Computed values

| Crystal | Symmetry | Functional | Result |
|---|---|---|---|
| ordered Hf0.4Zr0.6C | C2/m | SevenNet-0 (machine-learned potential) | volume of the unit cell 258.7 Å³; number of atoms in the cell 20; volume per atom 12.93 Å³ |
| CaPtSn intermetallic | P4/nmm | vdW-DF3-opt2 | cell volume (6 atoms) 144.2 Å³; volume per atom 24.03 Å³ |
| cotunnite (PbCl2) | Pnma | vdW-DF2 | volume of the conventional unit cell 348.0 Å³; number of atoms in the cell 12; volume per atom 29.00 Å³ |
| Au | I4/mmm | TPSS | conventional cell volume (2 atoms) 35.21 Å³ |
| LiNdPb6 intermetallic | P4mm | DFT-r2SCAN | volume of the conventional unit cell 454.1 Å³; number of formula units Z 2 |
| cotunnite-type strontium dihydride | - | PBE+D3 | volume of the unit cell (12 atoms) 172.1 Å³; volume per atom 14.34 Å³ |
| Ga2NSb | P-4m2 | PET-OMat-S (machine-learned potential) | cell volume (4 atoms) 78.58 Å³; volume per atom 19.64 Å³ |
| Cd4SnS4Te | R3m | DFT-r2SCAN | conventional cell volume (hexagonal axes) 674.5 Å³; number of atoms in the cell 30 |